Calculations on UOs2Si2 [I4/mmm] with r2SCAN yield a compression modulus of 189 GPa.
Calculations on Na3AlTe3 [P21/c] with r2SCAN+rVV10 yield a compression modulus of 19 GPa.
Calculations on Zr2Te [P6_3/mmc] (with the lattice vectors of Ti2Te) with HSE06 yield a compression modulus of 207 GPa.
With r2SCAN, we obtain for Ba2Pd5Au5 [Pmmm] a compression modulus of 105 GPa.
With r2SCAN, we obtain for ThRu3B2 [P6/mmm] a compression modulus of 243 GPa.
With HSE06, we obtain for CaCd [Pnma] a compression modulus of 29 GPa.
With r2SCAN, we obtain for Hf3AlN [Cmcm] a compression modulus of 163 GPa. When Hf3AlN (phase not stated) is measured, the bulk modulus is 149 GPa (ceramic).
With PBEsol, we obtain for HfSiGe2O8 [Cmmm] a compression modulus of 236 GPa.
Calculations on Hf8Co3Cu [C222] with PET-OMat-S (machine-learned potential) yield a compression modulus of 121 GPa.
Calculations on La2GeCl2 [R-3m] with r2SCAN+rVV10 yield a compression modulus of 27 GPa.
With r2SCAN, we obtain for V11W2 [R-3m] a compression modulus of 178 GPa.
With r2SCAN+rVV10, we obtain for GeSb2Te4 [Pbam] a compression modulus of 20 GPa.
Calculations on Ba2Ag2Sn [C2/c] with r2SCAN yield a compression modulus of 37 GPa.
With r2SCAN, we obtain for FeCo3C2 [Pm] a compression modulus of 228 GPa.
Calculations on Li2GeF6 [R3] with PET-MAD-S 1.6 (machine-learned potential) yield a compression modulus of 41 GPa.
Calculations on CuCoP [P4/nmm] with PET-OMat-S (machine-learned potential) (remark: doubtful: the cell is unstable against strain in DFT) yield a compression modulus of 156 GPa.